DFT results

compound; space group; method; calculated Kane energy parameter of the lowest vertical band-to-band transition [eV]; calculated absorption onset offset E_onset − E_g [eV]; birefringence (λ = 589 nm); n at 589 nm
monoclinic CoCu2B2O6; P21/c; r²SCAN+U; 0.00; 0.28; 0.304; 1.93